Computed values

WMnSr₂O₆ [P2₁/c] by r²SCAN+U -> volume of the conventional unit cell (20 atoms) 259.4 Å³, volume per atom 12.97 Å³
Sc₂Sr₃O₆ [I4/mmm] by r2SCAN -> unit cell volume 330.2 Å³, number of atoms in the cell 22
Al₂YLaO₆ [P4/mmm] by r2SCAN -> unit cell volume (Z = 1) 104.2 Å³
Sn₂Au₂Mg₂Sr [R3̄m] by PBEsol -> unit cell volume (hexagonal axes, 21 atoms) 488.0 Å³
Al₃Ru₄Mo [P4/mmm] by PET-OMAD-S (machine-learned potential) -> volume of the conventional unit cell 107.8 Å³, number of formula units Z 1
YNaO₂ [R3m] by r2SCAN -> cell volume V (hexagonal axes, Z = 3) 170.6 Å³
Rh2O3 [R-3c] by r²SCAN+rVV10 -> unit-cell volume (hexagonal axes) 314.7 Å³, number of formula units Z 6, volume per atom 10.49 Å³
MgBaOS [P6₃mc] by SevenNet-l3i5 (machine-learned potential) -> volume of the unit cell 185.7 Å³, number of formula units Z 2, volume per atom 23.22 Å³
Yb4SiSe3 [Pmmm] by PBEsol -> volume of the conventional unit cell (8 atoms) 188.0 Å³, volume per atom 23.50 Å³
TiWSe₃Te [P3m1] by rev-vdW-DF2 -> unit-cell volume (6 atoms) 133.8 Å³
Al₃Ni [P6̄m2] by PET-OMat-S (machine-learned potential) -> volume of the conventional unit cell 57.69 Å³, number of atoms in the cell 4
VSb2 [I4/mcm] by r2SCAN -> volume of the conventional unit cell (12 atoms) 256.7 Å³
MnCr₃Ta₂ [R3̄m] by MACE-MPA-0 (machine-learned potential) -> cell volume (hexagonal axes, 18 atoms) 245.9 Å³
Pd₅B₂ [C2/c] by r2SCAN -> unit cell volume (Z = 4) 347.8 Å³
ZnNi₂Y [R3̄m] by PBEsol -> cell volume V (hexagonal axes) 192.2 Å³, number of atoms in the cell 12, volume per atom 16.01 Å³
KCuCdTe2 [I-4m2] by r²SCAN+rVV10 -> unit-cell volume 287.2 Å³, number of atoms in the cell 10
C13H13NO4 [C2] by r²SCAN+rVV10 -> unit cell volume 1183 Å³, number of atoms in the cell 124, volume per atom 9.540 Å³
PdNiTi₆ [P4mm] by r2SCAN -> unit cell volume (Z = 1) 126.0 Å³, volume per atom 15.75 Å³
Mg₄Na₂KCsP₄ [I4mm] by PET-OMAD-S (machine-learned potential) -> unit cell volume 594.4 Å³, number of formula units Z 2, volume per atom 24.77 Å³
Pd₁₅YLa₄ [P4/mmm] by r2SCAN -> unit cell volume 365.2 Å³, number of formula units Z 1, volume per atom 18.26 Å³
LaCo3B4O12 [R32] by PBEsol -> unit cell volume (hexagonal axes) 550.4 Å³, number of atoms in the cell 60, volume per atom 9.173 Å³
MgPo [F4̄3m] by r²SCAN+rVV10 -> unit cell volume (Z = 4) 289.8 Å³, volume per atom 36.22 Å³
SnTi₄C₂Se [P6̄m2] by HSE06 -> unit cell volume (Z = 1) 111.4 Å³
Pt₄LaCa [F4̄3m] by MACE-MPA-0 (machine-learned potential) -> cell volume V (24 atoms) 474.1 Å³, volume per atom 19.75 Å³
GaMn₆ZrSi₅ [P6̄m2] by r2SCAN -> unit cell volume (13 atoms) 172.0 Å³
Ag [Im3̄m] by r2SCAN -> unit-cell volume (2 atoms) 34.82 Å³
RbGe [P6̄2m] by MACE-MPA-0 (machine-learned potential) -> volume of the conventional unit cell (12 atoms) 565.3 Å³
Ga₃Al₃P₂Bi₄ [P3m1] by r2SCAN -> conventional cell volume 334.7 Å³, number of formula units Z 1
MgCNi₃ [Pm3̄m] by PW91 -> unit cell volume (5 atoms) 55.79 Å³
CuO [P3m1] by r²SCAN+D3(BJ) (remark: doubtful: a missing or small moment may come from starting with too little spin, or none) -> unit cell volume 131.6 Å³, number of atoms in the cell 12
VPaRbO₄ [Imma] by r²SCAN+U -> unit cell volume 462.6 Å³, number of atoms in the cell 28
TiHfSr₃O₇ [I4mm] by PET-OMAD-S (machine-learned potential) -> cell volume 327.2 Å³, number of atoms in the cell 24